compound & symmetry & case & method & result \\
\hline
CsAu3Se2 & P-3m1 & electrons & r2SCAN+SOC & peak τ-scaled power factor σS²/τ at 300 K 15 ×10¹⁰ W/(m K² s); peak τ-scaled power factor σS²/τ at 600 K 44 ×10¹⁰ W/(m K² s); peak τ-scaled power factor σS²/τ at 900 K 69 ×10¹⁰ W/(m K² s) \\
Na2Ca2N & P-3m1 & (01-13) surface & r2SCAN+rVV10 & E_vac − E_F 2.7 eV \\